Simulation summary

formula  symmetry  system  method  remark  result
TiVMo2O6  #146  -  r2SCAN+U shifted to the HSE06 gap  -  calculated onset energy in excess of the band gap Eg 0.31 eV; direct optical absorption onset E_onset at 10 μm⁻¹ 2.17 eV; α_direct at λ = 589 nm 0.00 per μm; maximum theoretical PV efficiency for a 0.5-micrometer-thick absorber (direct absorption only) 15.5 %
MnFeSbO6  #102  at 300 K  r2SCAN+U  -  median heat-carrier MFP 88 nm; median group velocity vg of the heat carriers 4.1 km s⁻¹; median relaxation time of heat-carrying phonons 19 ps
YbMgAu  Pnma  -  r2SCAN  -  total DOS at the Fermi energy calculated with SOC 1.41 per eV per atom
Rb2NpO4  #139  -  HSE06  -  calculated smallest direct gap 3.47 eV; calculated band-gap energy (incl. SOC) 2.94 eV
La4Pd3Au5  #6  -  r2SCAN  -  cell volume per atom 22.9 Å³ per atom
Ba2AgO  #14  -  r2SCAN+rVV10  -  average Ba Bader charge 1.29 e; average Ag Bader charge -1.10 e; average O Bader charge -1.47 e
Re4O9Cl8  #2  -  r2SCAN+rVV10  -  energy above the convex hull 15 meV per atom; atomisation energy per atom 4.56 eV/atom; density ρ 4.51 g cm⁻³; formation energy with SOC -1.303 eV/atom
WAlO4  #65  -4.5% uniaxial strain along [001]  HSE06  without LO-TO splitting  highest-frequency Γ mode without LO–TO splitting 915 cm-1